At the r2SCAN+rVV10 level, Ni2PdI6 in P-31m, no. 162 shows a unit cell volume (Z = 1) of 266.8 Å³.
According to r2SCAN+U, magnesium tellurite in Pnma, no. 62 has a unit cell volume (20 atoms) of 242.6 Å³.
According to r2SCAN+rVV10, KTa2Se4 in Pm has a unit cell volume (Z = 1) of 177.5 Å³ and a volume per atom of 25.36 Å³.
According to MACE-MPA-0 (machine-learned potential), NbCoCuIn in F-43m has a unit cell volume (16 atoms) of 240.6 Å³.
According to PET-OMAD-S (machine-learned potential), TaAu5 in Amm2, no. 38 has a unit cell volume (12 atoms) of 203.2 Å³.
According to r2SCAN+rVV10, Sr4Te3 in R-3m, no. 166 has a unit cell volume (hexagonal axes) of 855.3 Å³ and a number of formula units Z of 3.
At the BEEF-vdW level, Y3Pt2Ag3 in P-62m, no. 189 shows a unit cell volume of 181.1 Å³ and a number of atoms in the cell of 8.
At the CHGNet 0.3.0 (machine-learned potential) level, LaAu6Si2 in P4/mmm, no. 123 shows a unit cell volume (Z = 1) of 173.3 Å³.
According to optB88-vdW, tellurium(VI) oxide in R-3c, no. 167 has a unit cell volume (hexagonal axes) of 296.6 Å³ and a number of atoms in the cell of 24.
At the PBE level, ZrSSe in Imma, no. 74 shows a unit cell volume of 607.9 Å³, a number of atoms in the cell of 24 and a volume per atom of 25.33 Å³.
According to HISS, CoNiZn2 in P4/mmm, no. 123 has a unit cell volume (4 atoms) of 49.89 Å³.
At the r²SCAN level, Zr2TaPt in P4/mmm shows a unit cell volume (Z = 1) of 77.08 Å³.
According to HSE06, scheelite-type calcium wolframate has a unit cell volume (Z = 4) of 317.3 Å³.
At the r²SCAN level, AgPd5InSb in I4mm, no. 107 shows a unit cell volume (16 atoms) of 267.0 Å³.
According to PBEsol, double perovskite MgLa2GeO6 has a unit cell volume (hexagonal axes, Z = 3) of 348.5 Å³.
According to PBEsol, TlKS in Pnma, no. 62 has a unit cell volume (Z = 4) of 351.8 Å³.
According to AM05, VCrB7C in Pm, no. 6 has a unit cell volume of 72.32 Å³ and a number of atoms in the cell of 10.
According to PET-MAD-S 1.6 (machine-learned potential), Mg6S3Se2Te in P3m1, no. 156 has a unit cell volume (12 atoms) of 306.4 Å³.
According to PBEsol, matlockite-type SrFBr in P4/nmm has a unit cell volume (Z = 2) of 127.6 Å³.
At the r2SCAN+rVV10 level, CaSn2Te4 in Cmcm, no. 63 shows a unit cell volume (28 atoms) of 899.1 Å³.
According to r²SCAN, Ba2NiRhIn4 in Amm2 has a unit cell volume (16 atoms) of 416.8 Å³.
According to LDA, MgCd3Te2SSe in Pm, no. 6 has a unit cell volume (8 atoms) of 231.6 Å³.
According to r2SCANh, Y11Ga20SbO48 in C2, no. 5 has a unit cell volume of 1846 Å³ and a number of formula units Z of 2.
At the r2SCAN+rVV10 level, Rb2NaVS4 in Fddd, no. 70 shows a unit cell volume of 1905 Å³ and a number of formula units Z of 8.